## BaPdH₂Cl₈ in P1̄, no. 2
r2SCAN+rVV10 shifted to the HSE06 gap results
theoretical absorption onset energy minus bandgap: 0.08 eV
optical absorption edge at 10 μm⁻¹ (direct transitions only): 3.02 eV
coefficient of direct absorption for 589 nm light: 0.00 per μm
η_max of an ideal 0.5 μm thick solar cell (direct transitions only): 10.1 %

## RbCeAuTe₃ (rubidium cerium gold telluride) in Cmcm, no. 63
r2SCAN+rVV10 shifted to the HSE06 gap results
theoretical absorption onset energy minus bandgap: 0.51 eV
optical absorption edge at 10 μm⁻¹ (direct transitions only): 1.73 eV
coefficient of direct absorption for 589 nm light: 27 per μm
η_max of an ideal 0.5 μm thick solar cell (direct transitions only): 18.9 %

## InCrO₄ (indium chromium oxide) in Cmcm, no. 63
r2SCAN+U shifted to the HSE06 gap results
theoretical absorption onset energy minus bandgap: 0.02 eV
optical absorption edge at 10 μm⁻¹ (direct transitions only): 3.61 eV
coefficient of direct absorption for 589 nm light: 0.00 per μm
η_max of an ideal 0.5 μm thick solar cell (direct transitions only): 8.1 %

## TlCu2MnCl8 in P-1
r2SCAN+U+rVV10 shifted to the HSE06 gap results
theoretical absorption onset energy minus bandgap: 0.15 eV
optical absorption edge at 10 μm⁻¹ (direct transitions only): 2.43 eV
coefficient of direct absorption for 589 nm light: 3.1 per μm
η_max of an ideal 0.5 μm thick solar cell (direct transitions only): 24.8 %

## MgMn5Ti(PO4)6 in P1
r2SCAN+U shifted to the HSE06 gap results
theoretical absorption onset energy minus bandgap: 0.08 eV
coefficient of direct absorption for 589 nm light: 0.00 per μm
η_max of an ideal 0.5 μm thick solar cell (direct transitions only): 13.9 %

## MnFe3O5 in Cmcm
r2SCAN+U shifted to the HSE06 gap results
theoretical absorption onset energy minus bandgap: 0.13 eV
optical absorption edge at 10 μm⁻¹ (direct transitions only): 1.96 eV
coefficient of direct absorption for 589 nm light: 14 per μm
η_max of an ideal 0.5 μm thick solar cell (direct transitions only): 24.8 %

## Pb₂ScPaO₆ (lead scandium protactinium oxide) in C2/m, no. 12
r2SCAN shifted to the HSE06 gap+SOC results
theoretical absorption onset energy minus bandgap: 0.25 eV
optical absorption edge at 10 μm⁻¹ (direct transitions only): 3.94 eV
coefficient of direct absorption for 589 nm light: 0.00 per μm
η_max of an ideal 0.5 μm thick solar cell (direct transitions only): 5.9 %

## intermetallic Li₂CeAgBi₂ in P3̄m1, no. 164
r2SCAN shifted to the HSE06 gap results
theoretical absorption onset energy minus bandgap: 0.35 eV
optical absorption edge at 10 μm⁻¹ (direct transitions only): 0.96 eV
coefficient of direct absorption for 589 nm light: 52 per μm
η_max of an ideal 0.5 μm thick solar cell (direct transitions only): 7.3 %

## AgPtF₅ (silver platinum fluoride) in C2/c, no. 15
r2SCAN shifted to the HSE06 gap results
theoretical absorption onset energy minus bandgap: 0.05 eV
optical absorption edge at 10 μm⁻¹ (direct transitions only): 3.58 eV
coefficient of direct absorption for 589 nm light: 5.8 per μm
η_max of an ideal 0.5 μm thick solar cell (direct transitions only): 26.3 %

## RbLuGeSe3 in P21/m
r2SCAN+rVV10 shifted to the HSE06 gap results
theoretical absorption onset energy minus bandgap: 0.13 eV
optical absorption edge at 10 μm⁻¹ (direct transitions only): 2.22 eV
coefficient of direct absorption for 589 nm light: 2.9 per μm
η_max of an ideal 0.5 μm thick solar cell (direct transitions only): 26.0 %

## NaPaP₂ (sodium protactinium phosphide) in R3̄m, no. 166
r2SCAN shifted to the HSE06 gap results
theoretical absorption onset energy minus bandgap: 0.11 eV
optical absorption edge at 10 μm⁻¹ (direct transitions only): 2.09 eV
coefficient of direct absorption for 589 nm light: 11 per μm
η_max of an ideal 0.5 μm thick solar cell (direct transitions only): 20.4 %

## RbIn₂TiI₆ (rubidium indium titanium iodide) in P1, no. 1
r2SCAN+U+rVV10 shifted to the HSE06 gap results
theoretical absorption onset energy minus bandgap: 0.04 eV
optical absorption edge at 10 μm⁻¹ (direct transitions only): 1.92 eV
coefficient of direct absorption for 589 nm light: 8.4 per μm
η_max of an ideal 0.5 μm thick solar cell (direct transitions only): 27.6 %

## Mg₁₄MnTiO₁₆ (magnesium manganese titanium oxide) in Pmmm, no. 47
r2SCAN+U shifted to the HSE06 gap results
theoretical absorption onset energy minus bandgap: 1.17 eV
optical absorption edge at 10 μm⁻¹ (direct transitions only): 2.83 eV
coefficient of direct absorption for 589 nm light: 0.017 per μm
η_max of an ideal 0.5 μm thick solar cell (direct transitions only): 2.3 %

## La₄Ti₅Si₄O₂₂ in C2/m, no. 12
r2SCAN+U shifted to the HSE06 gap results
theoretical absorption onset energy minus bandgap: 0.10 eV
optical absorption edge at 10 μm⁻¹ (direct transitions only): 1.25 eV
coefficient of direct absorption for 589 nm light: 5.4 per μm
η_max of an ideal 0.5 μm thick solar cell (direct transitions only): 29.3 %

## K₂AsTe₂ in Pnma, no. 62
r2SCAN+rVV10 shifted to the HSE06 gap results
theoretical absorption onset energy minus bandgap: 0.10 eV
optical absorption edge at 10 μm⁻¹ (direct transitions only): 2.72 eV
coefficient of direct absorption for 589 nm light: 5.7 per μm
η_max of an ideal 0.5 μm thick solar cell (direct transitions only): 25.2 %

## ordered MoTe₀.₅Se₁.₅ in P3m1, no. 156
r2SCAN+rVV10 shifted to the HSE06 gap results
theoretical absorption onset energy minus bandgap: 0.60 eV
optical absorption edge at 10 μm⁻¹ (direct transitions only): 1.86 eV
coefficient of direct absorption for 589 nm light: 22 per μm
η_max of an ideal 0.5 μm thick solar cell (direct transitions only): 18.6 %